Ga2Te5 (space group I4/m), Ga 2p3/2 core level / HSE06 / VBM-referenced binding energy (BE) 1113.75 eV
Au₆GeBi₂ (space group P3̄) / WC / N(E) within ~0.4 eV of E_F 0.308 states/eV per atom
ZnCd4SeTe4 (space group Imm2) / r²SCAN / atomic volume 32 Å³ per atom
K₂Na₂HgP₂ (space group R3̄m) / r2SCAN+rVV10 / mean Bader charge on potassium atoms 0.74 e / mean Bader charge on sodium atoms 0.81 e / mean Bader charge on mercury atoms -0.34 e / mean Bader charge on phosphorus atoms -1.39 e